Calculated properties

Ti$_{2}$Al$_{5}$NaO$_{12}$ (Pbam) by the study of doping limits (r²SCAN, against HSE06's band edges) => depth of the n-type pinning level below the bottom of the conduction band 0.27 eV, E$_{F}$ − E$_{V}$ at the p-type doping limit 1.75 eV